- Ag2SnGeS4 (Pmn21): r2SCAN convex hull distance ΔE_hull 11 meV per atom, cohesive energy of the solid 3.42 eV atom⁻¹, theoretical density 4.75 g/cm3, formation energy per atom including spin-orbit coupling -0.332 eV atom⁻¹